Task: estimate the r2SCAN result for 10H-SiC (space group P3m1).
Answer: unit cell volume 206.4 Å³ and number of formula units Z 10

Task: estimate the LDA result for Sr3PBr3 (space group Pm-3m).
Answer: cell volume 218.7 Å³ and number of atoms in the cell 7

Task: estimate the HSE06 result for Ga2PbS2Se2 (space group Cccm).
Answer: unit cell volume (28 atoms) 706.3 Å³

Task: estimate the PBEsol result for Pd5Mn (space group Cmmm).
Answer: conventional cell volume 172.7 Å³ and number of formula units Z 2

Q: What does r2SCAN give for PtAg4 (space group R-3m)?
A: The volume of the unit cell (hexagonal axes, Z = 3) is 250.0 Å³.

Task: estimate the r2SCAN result for ScMo2Sn6 (space group C222).
Answer: cell volume V (18 atoms) 370.8 Å³ and volume per atom 20.60 Å³

Q: What does PBEsol give for HfZr2Nb2N5 (space group Cm)?
A: The unit cell volume (Z = 2) is 224.1 Å³ and the volume per atom is 11.20 Å³.

Q: What does r2SCAN give for Cu2UGe2 (space group I4/mmm)?
A: The conventional cell volume (Z = 2) is 171.0 Å³.

Task: estimate the r2SCAN+rVV10 result for KSi2O4Cl (space group R-3m).
Answer: volume of the conventional unit cell (hexagonal axes) 936.5 Å³ and number of formula units Z 6

Task: estimate the r2SCAN result for In16ZnAg5Ni8 (space group P3m1).
Answer: cell volume V (Z = 1) 557.7 Å³

Q: What does PBEsol give for BaMgSn2O6 (space group R3)?
A: The cell volume (hexagonal axes, 30 atoms) is 397.2 Å³ and the volume per atom is 13.24 Å³.

Task: estimate the HISS+SOC result for ZnCu2PdY4 (space group R-3m).
Answer: volume of the conventional unit cell (hexagonal axes) 525.1 Å³ and number of formula units Z 3

Q: What does PET-MAD-S 1.6 (machine-learned potential) give for Sb2O3 (space group P4_2/mcm)?
A: The unit cell volume (Z = 2) is 147.2 Å³ and the volume per atom is 14.72 Å³.

Q: What does PBEsol give for ZnPtCa2 (space group Amm2)?
A: The unit cell volume is 189.2 Å³ and the number of formula units Z is 2.

Q: What does mBEEF give for Ti3Ge (space group Pm-3n)?
A: The unit cell volume is 126.0 Å³ and the number of atoms in the cell is 8.

Q: What does r2SCAN+rVV10 give for ThSrRb2Se4 (space group P2/m)?
A: The unit cell volume (Z = 1) is 267.4 Å³.

Task: estimate the PBEsol result for rock-salt PbSe (space group Fm-3m).
Answer: unit cell volume (Z = 4) 226.6 Å³

Q: What does r2SCAN give for Ni2O3 (space group Ia-3)?
A: The unit cell volume (Z = 16) is 738.5 Å³.

Task: estimate the MACE-MPA-0 (machine-learned potential) result for Hg2STe (space group P3m1).
Answer: unit cell volume 128.7 Å³, number of atoms in the cell 4 and volume per atom 32.18 Å³

Q: What does r2SCAN give for Nb2TiHfSi8 (space group P2)?
A: The unit cell volume is 177.2 Å³ and the number of formula units Z is 1.

Task: estimate the vdW-DF3-opt2 result for T′-phase CuNd2O4.
Answer: volume of the unit cell (Z = 2) 190.5 Å³

Q: What does PET-MAD-S 1.6 (machine-learned potential) give for SnLi2S3 (space group Imm2)?
A: The conventional cell volume is 265.7 Å³, the number of formula units Z is 2 and the volume per atom is 22.14 Å³.

Q: What does MACE-MPA-0 (machine-learned potential) give for β-MoB2 (space group R-3m)?
A: The volume of the conventional unit cell (hexagonal axes, Z = 6) is 166.8 Å³.

Q: What does PBEsol give for CsCl-type RuZr?
A: The cell volume V (2 atoms) is 33.77 Å³ and the volume per atom is 16.89 Å³.